compound	space group	theory	energy above the ground-state hull [meV per atom]	atomisation energy per atom [eV per atom]	N(E_F) [per eV per atom]	γ_bare [mJ/(mol K²)]	density ρ [g cm⁻³]	formation energy per atom including spin-orbit coupling [eV per atom]
Sn₂Al₃RuLa₃	#189	DFT (r2SCAN)	113	4.63	0.44	9.27	6.21	-0.700